Formula	Symmetry	System	Functional	Bulk modulus [GPa]
Cs3CuSiTe4	P21/c	-	r2SCAN	11
Rb2Te3	Pnma, orthorhombic	-	r²SCAN+rVV10	16
Mg30NiCoO32	P4/mmm	-	r²SCAN+U	169
CaFe2Sb2(PO4)6	R-3	-	r²SCAN+U	73
MoBaSbO6	P312, trigonal	-	PBEsol	85
ordered CaAg2In0.5Al1.5	P-4m2, tetragonal	-	r2SCAN	66
RuOsN4	P2/m, monoclinic	superlattice with a 1 + 1 repeat	r2SCAN	350
FeZr6Cl15	Im-3m	-	r²SCAN+rVV10	38